MgCl$_2$ (Pnma) by r2SCAN -> unit cell volume (Z = 4) 267.2 Å³, volume per atom 22.27 Å³
SrCaMg$_4$O$_6$ (C2/m) by SevenNet-l3i5 (machine-learned potential) -> cell volume V 292.1 Å³, number of formula units Z 2, volume per atom 12.17 Å³
perovskite FeTiO$_3$ by r2SCAN (remark: not the ground state) -> cell volume V (20 atoms) 200.9 Å³
Si by r2SCAN -> unit cell volume (8 atoms) 161.0 Å³
Rb$_4$UNp$_3$S$_8$ (R-3m) by r2SCAN+rVV10 -> unit-cell volume (hexagonal axes) 1368 Å³, number of atoms in the cell 48, volume per atom 28.51 Å³
SnSi$_4$O$_9$ (C2) by PBEsol -> unit cell volume 311.3 Å³, number of formula units Z 2
LiLaGeP2 (Pmmm) by PBE -> unit cell volume 99.83 Å³, number of atoms in the cell 5, volume per atom 19.97 Å³
AgCuHgGeSe$_4$ (Ama2) by CHGNet 0.3.0 (machine-learned potential) -> cell volume V (Z = 4) 826.8 Å³
CaPr$_2$O$_4$ (Pbam) by r2SCAN -> unit cell volume 217.1 Å³, number of atoms in the cell 14
ordered Ta$_{1.5}$Nb$_{0.5}$TiC$_3$ (P3m1) by r2SCAN -> volume of the unit cell 130.0 Å³, number of atoms in the cell 12
CaAg$_3$Zn$_2$ (Cmmm) by r2SCAN+D3(BJ)-ATM -> unit-cell volume (12 atoms) 226.1 Å³
InGaN2 (P3m1) by PET-MAD-S 1.6 (machine-learned potential) -> volume of the unit cell 53.77 Å³, number of formula units Z 1